DFT results

r2SCAN meta-GGA gives K2SbF5 (Cmcm) an electron effective mass of 1.30 electron masses.

r2SCAN meta-GGA predicts that Cs2LiH3 (Cmcm) has an electron effective mass of 0.78 electron masses.

r2SCAN+rVV10 predicts that C9H13FN6O3 (P-1) has an electron effective mass of 3.30 electron masses.

r2SCAN meta-GGA predicts that orthorhombic KHTe (No. 61) has an electron effective mass of 1.02 electron masses.

TASK gives rhombohedral ordered RhBiSe<sub>0.75</sub>S<sub>0.25</sub> (No. 146) an electron effective mass of 0.38 electron masses.

r2SCAN+rVV10 gives PuH2Cl6 (C2/c) an electron effective mass of 34.00 electron masses.

r2SCAN+rVV10 predicts that monoclinic Tl<sub>2</sub>(SH)Br (No. 11) has an electron effective mass of 0.32 electron masses.

DFT (PBEsol) predicts that palmierite-type Ba3Nb2O8 (R-3m) has an electron effective mass of 0.43 electron masses.

r2SCAN meta-GGA predicts that Li2CeAgBi2 (P-3m1) has an electron effective mass of 0.47 electron masses.

DFT (PBEsol) predicts that SrNb6O16 (Amm2) has an electron effective mass of 0.55 electron masses.

r2SCAN+rVV10 gives rhombohedral ordered Ba<sub>0.5</sub>Sr<sub>0.5</sub>InCl<sub>3</sub> (No. 146) an electron effective mass of 1.30 electron masses.

r2SCAN+D3(BJ) gives monoclinic SrBi<sub>2</sub>O<sub>4</sub> (No. 12) (-2% biaxial strain in the (100) plane) an electron effective mass of 0.50 electron masses.

r2SCAN+rVV10 gives monoclinic K<sub>2</sub>OsBr<sub>6</sub> (No. 12) an electron effective mass of 5.70 electron masses.

HSE06 hybrid DFT gives CaGa2S2Te2 (C2) an electron effective mass of 0.52 electron masses.

r2SCAN+rVV10 gives monoclinic C<sub>5</sub>H<sub>3</sub>N<sub>3</sub>O<sub>2</sub> (No. 14) an electron effective mass of 2.10 electron masses.

r2SCAN meta-GGA gives Pb2ScPaO6 (C2/m) an electron effective mass of 0.39 electron masses.